DFT results

At the hybrid DFT (HSE06) level, the magnesium cadmium sulfide Mg2CdS3 (No. 36) (carriers: holes) shows a smallest principal hole effective mass (HSE06) of 1.29 m_0, a largest principal hole effective mass (HSE06) of 2.46 m_0, an assured DOS mass md* for holes from HSE06 of 1.93 m_0, a p-type Fermi surface complexity factor calculated with the HSE06 hybrid functional of 1.1, an assured valence-band Fermi surface complexity factor Nv*K* from HSE06 of 1.1 and a minimum vertical separation between the two highest valence bands near the VBM (HSE06) of 0.01 eV.